Formula & Symmetry & Method & Remark & Onset of direct absorption at 1 per μm [eV] & Computed onset above band gap [eV] & Onset of direct absorption at 10 per μm [eV] & Direct absorption at 589 nm [per μm] & Efficiency of an ideal solar cell 0.5 μm thick by direct absorption [%] \\
\hline
AgCrF4 & P2_1/c & r2SCAN+U shifted to the HSE06 gap & - & 4.24 & 0.74 & 5.15 & 0.00 & 0.1 \\
BaEuH2I2 & P4mm & r2SCAN+rVV10 shifted to the HSE06 gap & - & 3.11 & 0.25 & 3.99 & 0.00 & 3.8 \\
CePr2Rb3S6 & C2/m & r2SCAN+rVV10 shifted to the HSE06 gap & 4f levels left out & 3.14 & 0.26 & 5.26 & 0.00 & 2.9 \\
O8P2RbW & P2_1/c & r2SCAN+U shifted to the HSE06 gap & - & 5.09 & 2.26 & 5.34 & 0.00 & 1.3 \\
Cl2Co5O12Te4 & C2/c & r2SCAN+U+rVV10 shifted to the HSE06 gap & - & 4.12 & 0.04 & 4.61 & 0.00 & 0.0 \\
ClFO7Pb2Se2Ti & P2_1 & r2SCAN shifted to the HSE06 gap & - & 4.05 & 0.31 & 4.76 & 0.00 & 0.1 \\
B2BrLaO4 & P-1 & r2SCAN shifted to the HSE06 gap & - & 5.53 & 0.03 & 6.63 & 0.00 & 0.0 \\
C5H6N2O2 & Ibam & r2SCAN+rVV10 shifted to the HSE06 gap & - & 4.48 & 0.02 & 4.49 & 0.00 & 0.0 \\
C9H20LiN3O2S & P-1 & r2SCAN+rVV10 shifted to the HSE06 gap & - & 5.25 & 0.04 & 6.08 & 0.00 & 0.0 \\
BeGeNa2Se4 & I-4 & r2SCAN shifted to the HSE06 gap & - & 3.09 & 0.15 & 3.47 & 0.00 & 3.7 \\
Ba2Mn2PO3F7 & P21/c & r2SCAN+U shifted to the HSE06 gap & - & 6.30 & 0.96 & 8.62 & 0.00 & 0.0 \\
CKO3Tl & C2/c & r2SCAN shifted to the HSE06 gap & - & 4.69 & 0.16 & 4.85 & 0.00 & 0.0 \\
Cl6PaRb2 & P-3m1 & r2SCAN+rVV10 shifted to the HSE06 gap & - & 4.62 & 1.24 & 6.64 & 0.00 & 0.2 \\
NaMnGeF5 & C2/c & r2SCAN+U shifted to the HSE06 gap & - & 4.90 & 0.01 & 4.92 & 0.00 & 0.0 \\
Al2O3 & R-3 & r2SCAN shifted to the HSE06 gap & - & 7.91 & 0.04 & 8.48 & 0.00 & 0.0 \\
AlB4BiGa2O12 & C2 & r2SCAN shifted to the HSE06 gap+SOC & - & 4.40 & 0.01 & 4.54 & 0.00 & 0.0 \\
Cr2F7Rb & P2/m & r2SCAN+U shifted to the HSE06 gap & - & 5.25 & 0.11 & 6.80 & 0.00 & 0.0 \\
Ba3InLaS6 & R-3c & r2SCAN+rVV10 shifted to the HSE06 gap & - & 3.51 & 0.18 & 3.79 & 0.00 & 1.3 \\
Br3HgMn & C2/m & r2SCAN+U+rVV10 shifted to the HSE06 gap & - & 3.28 & 0.08 & 3.65 & 0.00 & 2.3 \\
Cl4PdRbTl & Pmmm & r2SCAN+rVV10 shifted to the HSE06 gap & - & 4.22 & 1.55 & 4.40 & 0.00 & 0.7 \\
NH4ZrSnF7 & Pmna & r2SCAN shifted to the HSE06 gap & - & 5.43 & 0.21 & 5.96 & 0.00 & 0.0 \\
FeFrO8S2 & P-3 & r2SCAN+U shifted to the HSE06 gap & - & 3.82 & 0.10 & 3.90 & 0.00 & 0.3 \\
RbGaO2 & I-42d & r2SCAN shifted to the HSE06 gap & - & 4.90 & 0.06 & 5.52 & 0.00 & 0.0 \\
CoGaLa2O6 & R-3 & r2SCAN+U shifted to the HSE06 gap & - & 4.00 & 0.32 & 4.45 & 0.00 & 0.1 \\
O6PaRbW & Imma & r2SCAN shifted to the HSE06 gap & - & 3.98 & 0.61 & 4.31 & 0.00 & 0.4 \\
SrGa2Br6 & R3 & r2SCAN+rVV10 shifted to the HSE06 gap & - & 4.23 & 0.04 & 4.41 & 0.00 & 0.0 \\
Br3CdIn & Pnma & r2SCAN+rVV10 shifted to the HSE06 gap & - & 3.12 & 0.45 & 3.73 & 0.00 & 3.5 \\
O10Sc2Se3 & P2_1/c & r2SCAN shifted to the HSE06 gap & - & 5.76 & 0.10 & 6.05 & 0.00 & 0.0 \\
BaMgSe4Sr2 & Cmcm & r2SCAN+rVV10 shifted to the HSE06 gap & - & 3.22 & 0.42 & 4.20 & 0.00 & 2.7 \\
C14H13N3 & P-1 & r2SCAN+rVV10 shifted to the HSE06 gap & - & 3.26 & 0.00 & 3.30 & 0.00 & 2.5 \\
C26H34Br2N2 & P-1 & r2SCAN+rVV10 shifted to the HSE06 gap & - & 4.84 & 0.10 & 5.45 & 0.00 & 0.0 \\
K2(PF6)Br & C2/m & r2SCAN shifted to the HSE06 gap & - & 5.97 & 0.02 & 6.45 & 0.00 & 0.0 \\